CuInSn intermetallic (F$\bar{4}$3m, cubic) by DFT (PBEsol) -> conventional cell volume 251.8 Å³, number of formula units Z 4
Hg2MgZn5S4Te4 (P1) by DFT (PBEsol) -> conventional cell volume 406.8 Å³, number of atoms in the cell 16
Ba$_{2}$Ge$_{2}$O$_{9}$Te (I222, orthorhombic) by r2SCAN meta-GGA -> conventional cell volume (56 atoms) 799.1 Å³, volume per atom 14.27 Å³
Ag2HgSiSe2Te2 (Pm) by PET-MAD-S 1.6 (machine-learned potential) -> conventional cell volume (16 atoms) 457.2 Å³, volume per atom 28.57 Å³